Compound  Space group  Case  Functional  Result
BN  F-43m  O on N's site  r2SCAN  metastable donor level (+1/0) above Ev 4.78 eV; metastable acceptor level (0/−1) above Ev 4.87 eV
BaHo2NiO5  Immm  -  r2SCAN  E_form -3.1 eV/atom
vanadium indium nitride V7InN2  #123  -  PBEsol+DMFT  largest lasting magnetic moment of any d shell in the paramagnetic regime 0.555 μ_B; largest unscreened (instantaneous) d-shell local moment 1.949 μ_B; quasiparticle mass enhancement 1/Z 1.462
Mo2Sb2O11  #166  negative charge carriers (e⁻)  r2SCAN + SOC  thermoelectric power at 300 K and a carrier density of 1e+18 cm⁻³ -549 μV K⁻¹; thermoelectric power at 300 K and a carrier density of 1e+19 cm⁻³ -351 μV K⁻¹; thermoelectric power at 300 K and a carrier density of 1e+20 cm⁻³ -157 μV K⁻¹; thermoelectric power at 300 K and a carrier density of 1e+21 cm⁻³ -69 μV K⁻¹